{"formula": "monoclinic Pd2AuGaO5", "sg": "P2_1/m, monoclinic", "xc": "PET-MAD, harmonic, on a structure that the potential relaxed and DFT didn't", "first phononic band gap edge ratio from a machine-learned interatomic potential (upper/lower, 1 when there is no gap)": 1.06, "zero-point energy from a machine-learned potential [meV per atom]": 66.8, "vibrational contribution to the entropy at T = 298 K (ML potential) [J/(mol K)]": 181.8}
{"formula": "monoclinic SrGe7N10", "sg": "Pc, monoclinic", "case": "element: Sr", "xc": "a learned potential, harmonic, on a structure that the potential relaxed and DFT didn't", "first phononic band gap edge ratio from a machine-learned interatomic potential (upper/lower, 1 when there is no gap)": 1.02, "zero-point energy from a machine-learned potential [meV per atom]": 84.1, "vibrational contribution to the entropy at T = 298 K (ML potential) [J/(mol K)]": 313, "Sr phonon band center (MLIP) [cm-1]": 86}
{"formula": "monoclinic Gd2Zn2O5", "sg": "Pm, monoclinic", "xc": "PET-OMat, harmonic, on a structure that the potential relaxed and DFT didn't", "first phononic band gap edge ratio from a machine-learned interatomic potential (upper/lower, 1 when there is no gap)": 1, "zero-point energy from a machine-learned potential [meV per atom]": 51.8, "vibrational contribution to the entropy at T = 298 K (ML potential) [J/(mol K)]": 222.3}
{"formula": "orthorhombic In2RuO5", "sg": "Pnma, orthorhombic", "xc": "PET-OMat, harmonic, on a structure that the potential relaxed and DFT didn't", "first phononic band gap edge ratio from a machine-learned interatomic potential (upper/lower, 1 when there is no gap)": 1.02, "zero-point energy from a machine-learned potential [meV per atom]": 60.9, "vibrational contribution to the entropy at T = 298 K (ML potential) [J/(mol K)]": 168.8}
{"formula": "monoclinic Ag16In15SbSe16S16", "sg": "C2, monoclinic", "case": "element: Sb", "xc": "a learned potential, harmonic, on a structure that the potential relaxed and DFT didn't", "first phononic band gap edge ratio from a machine-learned interatomic potential (upper/lower, 1 when there is no gap)": 1.04, "zero-point energy from a machine-learned potential [meV per atom]": 28.2, "vibrational contribution to the entropy at T = 298 K (ML potential) [J/(mol K)]": 2605, "Sb phonon band center (MLIP) [cm-1]": 106}
{"formula": "tetragonal Sc3Ge2", "sg": "I4/mcm, tetragonal", "xc": "PET-OMat, harmonic, on a structure that the potential relaxed and DFT didn't", "first phononic band gap edge ratio from a machine-learned interatomic potential (upper/lower, 1 when there is no gap)": 1.13, "zero-point energy from a machine-learned potential [meV per atom]": 31.2, "vibrational contribution to the entropy at T = 298 K (ML potential) [J/(mol K)]": 164.0}
{"formula": "monoclinic HfNbSi2", "sg": "P2_1/c, monoclinic", "xc": "PET-MAD, harmonic, on a structure that the potential relaxed and DFT didn't", "first phononic band gap edge ratio from a machine-learned interatomic potential (upper/lower, 1 when there is no gap)": 1, "zero-point energy from a machine-learned potential [meV per atom]": 43.3, "vibrational contribution to the entropy at T = 298 K (ML potential) [J/(mol K)]": 106.4}
{"formula": "orthorhombic Cr2SnSe5", "sg": "Cmc2_1, orthorhombic", "xc": "PET-OMat, harmonic, on a structure that the potential relaxed and DFT didn't", "first phononic band gap edge ratio from a machine-learned interatomic potential (upper/lower, 1 when there is no gap)": 1, "zero-point energy from a machine-learned potential [meV per atom]": 27.4, "vibrational contribution to the entropy at T = 298 K (ML potential) [J/(mol K)]": 294.4}
{"formula": "trigonal KCaBiCl6", "sg": "P-31c, trigonal", "xc": "a learned potential, harmonic, on a structure that the potential relaxed and DFT didn't", "first phononic band gap edge ratio from a machine-learned interatomic potential (upper/lower, 1 when there is no gap)": 1.08, "zero-point energy from a machine-learned potential [meV per atom]": 25.6, "vibrational contribution to the entropy at T = 298 K (ML potential) [J/(mol K)]": 369.9}
{"formula": "monoclinic In2AsN", "sg": "P2_1, monoclinic", "xc": "PET-MAD, harmonic, on a structure that the potential relaxed and DFT didn't", "first phononic band gap edge ratio from a machine-learned interatomic potential (upper/lower, 1 when there is no gap)": 1.78, "zero-point energy from a machine-learned potential [meV per atom]": 43.1, "vibrational contribution to the entropy at T = 298 K (ML potential) [J/(mol K)]": 124.4}
{"formula": "trigonal Sc2TiSnO6", "sg": "P-3, trigonal", "xc": "PET-MAD, harmonic, on a structure that the potential relaxed and DFT didn't", "first phononic band gap edge ratio from a machine-learned interatomic potential (upper/lower, 1 when there is no gap)": 1.01, "zero-point energy from a machine-learned potential [meV per atom]": 65.3, "vibrational contribution to the entropy at T = 298 K (ML potential) [J/(mol K)]": 187}
{"formula": "MgAu2S2", "sg": "P41212", "xc": "PET-MAD, harmonic, on a structure that the potential relaxed and DFT didn't", "first phononic band gap edge ratio from a machine-learned interatomic potential (upper/lower, 1 when there is no gap)": 1.16, "zero-point energy from a machine-learned potential [meV per atom]": 35.3, "vibrational contribution to the entropy at T = 298 K (ML potential) [J/(mol K)]": 187.0}
{"formula": "pyrite-type zinc(II) fluoride (ZnF2)", "xc": "a learned potential, harmonic, on a structure that the potential relaxed and DFT didn't", "first phononic band gap edge ratio from a machine-learned interatomic potential (upper/lower, 1 when there is no gap)": 1.07, "zero-point energy from a machine-learned potential [meV per atom]": 50.3, "vibrational contribution to the entropy at T = 298 K (ML potential) [J/(mol K)]": 69.3, "experimental value": "ZnF2 (P42/mnm): standard entropy = 73.7 J/(mol K) (298 K)"}
{"formula": "trigonal RbSr2AsI2", "sg": "P-3m1, trigonal", "xc": "PET-MAD, harmonic, on a structure that the potential relaxed and DFT didn't", "first phononic band gap edge ratio from a machine-learned interatomic potential (upper/lower, 1 when there is no gap)": 1.06, "zero-point energy from a machine-learned potential [meV per atom]": 17.1, "vibrational contribution to the entropy at T = 298 K (ML potential) [J/(mol K)]": 286.2}
{"formula": "monoclinic CuNOF4", "sg": "Cc, monoclinic", "xc": "a learned potential, harmonic, on a structure that the potential relaxed and DFT didn't", "first phononic band gap edge ratio from a machine-learned interatomic potential (upper/lower, 1 when there is no gap)": 1.06, "zero-point energy from a machine-learned potential [meV per atom]": 69.5, "vibrational contribution to the entropy at T = 298 K (ML potential) [J/(mol K)]": 184.1}
{"formula": "ZrB3", "sg": "P-3m1", "xc": "PET-MAD, harmonic, on a structure that the potential relaxed and DFT didn't", "first phononic band gap edge ratio from a machine-learned interatomic potential (upper/lower, 1 when there is no gap)": 1.02, "zero-point energy from a machine-learned potential [meV per atom]": 94.8, "vibrational contribution to the entropy at T = 298 K (ML potential) [J/(mol K)]": 47.2}
{"formula": "triclinic Li3Mn3Ti2O10", "sg": "P-1, triclinic", "xc": "a learned potential, harmonic, on a structure that the potential relaxed and DFT didn't", "first phononic band gap edge ratio from a machine-learned interatomic potential (upper/lower, 1 when there is no gap)": 1, "zero-point energy from a machine-learned potential [meV per atom]": 72.3, "vibrational contribution to the entropy at T = 298 K (ML potential) [J/(mol K)]": 295}
{"formula": "rhombohedral Pd3Se2", "sg": "R32, rhombohedral", "xc": "a learned potential, harmonic, on a structure that the potential relaxed and DFT didn't", "first phononic band gap edge ratio from a machine-learned interatomic potential (upper/lower, 1 when there is no gap)": 1, "zero-point energy from a machine-learned potential [meV per atom]": 27.9, "vibrational contribution to the entropy at T = 298 K (ML potential) [J/(mol K)]": 179.0}
{"formula": "monoclinic CoPdAs4", "sg": "P2/m, monoclinic", "xc": "a learned potential, harmonic, on a structure that the potential relaxed and DFT didn't", "first phononic band gap edge ratio from a machine-learned interatomic potential (upper/lower, 1 when there is no gap)": 1.05, "zero-point energy from a machine-learned potential [meV per atom]": 36.7, "vibrational contribution to the entropy at T = 298 K (ML potential) [J/(mol K)]": 175.2}
{"formula": "orthorhombic Rh2PdSi3", "sg": "Pnma, orthorhombic", "xc": "PET-MAD, harmonic, on a structure that the potential relaxed and DFT didn't", "first phononic band gap edge ratio from a machine-learned interatomic potential (upper/lower, 1 when there is no gap)": 1.04, "zero-point energy from a machine-learned potential [meV per atom]": 43.1, "vibrational contribution to the entropy at T = 298 K (ML potential) [J/(mol K)]": 158.4}
{"formula": "monoclinic CaIn2TiO6", "sg": "Pc, monoclinic", "xc": "PET-MAD, harmonic, on a structure that the potential relaxed and DFT didn't", "first phononic band gap edge ratio from a machine-learned interatomic potential (upper/lower, 1 when there is no gap)": 1.02, "zero-point energy from a machine-learned potential [meV per atom]": 63.4, "vibrational contribution to the entropy at T = 298 K (ML potential) [J/(mol K)]": 195}
{"formula": "tetragonal TiCu3Au2", "sg": "I4/mmm, tetragonal", "xc": "PET-OMat, harmonic, on a structure that the potential relaxed and DFT didn't", "first phononic band gap edge ratio from a machine-learned interatomic potential (upper/lower, 1 when there is no gap)": 1, "zero-point energy from a machine-learned potential [meV per atom]": 26.2, "vibrational contribution to the entropy at T = 298 K (ML potential) [J/(mol K)]": 230.4}
{"formula": "orthorhombic AlC3N5", "sg": "Pnma, orthorhombic", "xc": "PET-MAD, harmonic, on a structure that the potential relaxed and DFT didn't", "first phononic band gap edge ratio from a machine-learned interatomic potential (upper/lower, 1 when there is no gap)": 1.02, "zero-point energy from a machine-learned potential [meV per atom]": 140.2, "vibrational contribution to the entropy at T = 298 K (ML potential) [J/(mol K)]": 84.6}
{"formula": "orthorhombic Cu2TiO3", "sg": "Pmmn, orthorhombic", "xc": "a learned potential, harmonic, on a structure that the potential relaxed and DFT didn't", "first phononic band gap edge ratio from a machine-learned interatomic potential (upper/lower, 1 when there is no gap)": 1.02, "zero-point energy from a machine-learned potential [meV per atom]": 59.3, "vibrational contribution to the entropy at T = 298 K (ML potential) [J/(mol K)]": 152.4}
{"formula": "triclinic CuZrO3 (copper zirconate)", "sg": "P-1, triclinic", "xc": "PET-OMat, harmonic, on a structure that the potential relaxed and DFT didn't", "first phononic band gap edge ratio from a machine-learned interatomic potential (upper/lower, 1 when there is no gap)": 1, "zero-point energy from a machine-learned potential [meV per atom]": 62.1, "vibrational contribution to the entropy at T = 298 K (ML potential) [J/(mol K)]": 99.5}
{"formula": "Ga2Al8As5P5", "sg": "P1", "xc": "a learned potential, harmonic, on a structure that the potential relaxed and DFT didn't", "first phononic band gap edge ratio from a machine-learned interatomic potential (upper/lower, 1 when there is no gap)": 1.08, "zero-point energy from a machine-learned potential [meV per atom]": 49.5, "vibrational contribution to the entropy at T = 298 K (ML potential) [J/(mol K)]": 488}
{"formula": "monoclinic RuNF2", "sg": "P2_1/c, monoclinic", "xc": "PET-MAD, harmonic, on a structure that the potential relaxed and DFT didn't", "first phononic band gap edge ratio from a machine-learned interatomic potential (upper/lower, 1 when there is no gap)": 1.08, "zero-point energy from a machine-learned potential [meV per atom]": 71.4, "vibrational contribution to the entropy at T = 298 K (ML potential) [J/(mol K)]": 74.8}
{"formula": "La2MgPtSe5", "sg": "P21", "xc": "PET-MAD, harmonic, on a structure that the potential relaxed and DFT didn't", "first phononic band gap edge ratio from a machine-learned interatomic potential (upper/lower, 1 when there is no gap)": 1.05, "zero-point energy from a machine-learned potential [meV per atom]": 24.3, "vibrational contribution to the entropy at T = 298 K (ML potential) [J/(mol K)]": 362.7}
{"formula": "orthorhombic CaSc2O4 (calcium scandium oxide)", "sg": "Cmcm, orthorhombic", "xc": "a learned potential, harmonic, on a structure that the potential relaxed and DFT didn't", "first phononic band gap edge ratio from a machine-learned interatomic potential (upper/lower, 1 when there is no gap)": 1, "zero-point energy from a machine-learned potential [meV per atom]": 67.5, "vibrational contribution to the entropy at T = 298 K (ML potential) [J/(mol K)]": 115.5}
{"formula": "rhombohedral AlCr12Rh7O48", "sg": "R3, rhombohedral", "xc": "a learned potential, harmonic, on a structure that the potential relaxed and DFT didn't", "first phononic band gap edge ratio from a machine-learned interatomic potential (upper/lower, 1 when there is no gap)": 1.02, "zero-point energy from a machine-learned potential [meV per atom]": 79.9, "vibrational contribution to the entropy at T = 298 K (ML potential) [J/(mol K)]": 1224}
{"formula": "monoclinic NbSbO4", "sg": "Pc, monoclinic", "xc": "a learned potential, harmonic, on a structure that the potential relaxed and DFT didn't", "first phononic band gap edge ratio from a machine-learned interatomic potential (upper/lower, 1 when there is no gap)": 1.05, "zero-point energy from a machine-learned potential [meV per atom]": 64.3, "vibrational contribution to the entropy at T = 298 K (ML potential) [J/(mol K)]": 125.4}
{"formula": "monoclinic Pt2ScInTe5", "sg": "C2/m, monoclinic", "xc": "PET-MAD, harmonic, on a structure that the potential relaxed and DFT didn't", "first phononic band gap edge ratio from a machine-learned interatomic potential (upper/lower, 1 when there is no gap)": 1.04, "zero-point energy from a machine-learned potential [meV per atom]": 21.0, "vibrational contribution to the entropy at T = 298 K (ML potential) [J/(mol K)]": 388.8}